PBE gives Cl1 I2 Na3 in P-3m1, trigonal ((0001) plane strained biaxially by -1.5%) a min. optical phonon freq. at Γ (imag. as negative) of 44.19 cm^-1 and a mean electronic dielectric constant ε_∞ of 3.139.